Simulation summary

Crystal  Symmetry  Method  Total spin moment per formula unit [μB]
V3Mn  #63  DFT-r2SCAN  0.00